{"compound": "Lu₁₇Al₆VO₃₆", "space_group": "P1", "method": "r2SCAN", "cell volume V (Z = 1) [Å³]": 733.2}
{"compound": "NiCd2Al", "space_group": "Pm", "method": "MACE-MPA-0 (machine-learned potential)", "volume of the unit cell [Å³]": 145.0, "number of atoms in the cell": 8, "volume per atom [Å³]": 18.13}
{"compound": "NdOCl (neodymium oxide chloride)", "space_group": "P4/nmm", "method": "r2SCAN", "conventional cell volume [Å³]": 111.7, "number of atoms in the cell": 6}
{"compound": "CaIn2S4", "space_group": "P-3m1", "method": "r²SCAN+rVV10", "volume of the unit cell [Å³]": 178.6, "number of atoms in the cell": 7}
{"compound": "In₂CO", "space_group": "R3̄m", "method": "BEEF-vdW", "unit cell volume (hexagonal axes) [Å³]": 371.6, "number of formula units Z": 6}
{"compound": "Ba3As2", "space_group": "P-3m1", "method": "rev-vdW-DF2", "cell volume V (Z = 1) [Å³]": 195.0, "volume per atom [Å³]": 39.01}
{"compound": "HfZrH₄", "space_group": "R3̄m", "method": "PET-MAD-S 1.6 (machine-learned potential)", "cell volume (hexagonal axes) [Å³]": 161.9, "number of formula units Z": 3}
{"compound": "PdNiAuIn₂", "space_group": "P3m1", "method": "HISS", "cell volume [Å³]": 89.24, "number of formula units Z": 1, "volume per atom [Å³]": 17.85}
{"compound": "orthorhombic-I zirconium oxide", "method": "PBEsol", "volume of the unit cell (Z = 8) [Å³]": 267.4}
{"compound": "CaCu5-type GdCo₅", "method": "MACE-MPA-0 (machine-learned potential)", "conventional cell volume [Å³]": 83.44, "number of formula units Z": 1, "volume per atom [Å³]": 13.91}
{"compound": "V₁₀InGa", "space_group": "C2/m", "method": "MACE-MPA-0 (machine-learned potential)", "unit cell volume [Å³]": 339.3, "number of atoms in the cell": 24}
{"compound": "CdSn₄Te₅", "space_group": "I4/m", "method": "PET-MAD-S 1.6 (machine-learned potential)", "unit cell volume (20 atoms) [Å³]": 632.1, "volume per atom [Å³]": 31.60}
{"compound": "RhTeAt", "space_group": "C2/m", "method": "r²SCAN+rVV10", "unit-cell volume [Å³]": 348.7, "number of formula units Z": 4, "volume per atom [Å³]": 29.06}
{"compound": "ZrCuSiAs-type LaZnAsO", "method": "r²SCANh", "volume of the unit cell [Å³]": 152.3, "number of atoms in the cell": 8}
{"compound": "PbMnMgF₆", "space_group": "P312", "method": "PBEsol", "cell volume [Å³]": 131.2, "number of formula units Z": 1}
{"compound": "MoMn2B4", "space_group": "Immm", "method": "r2SCAN", "volume of the conventional unit cell [Å³]": 119.6, "number of atoms in the cell": 14}